With r2SCAN, we obtain for W6Mo (space group Fmmm) a volume of the conventional unit cell of 444.5 Å³ and a number of atoms in the cell of 28.

Calculations on Ni2B (space group I4/mcm) with HSE06 yield a volume of the conventional unit cell (12 atoms) of 102.1 Å³.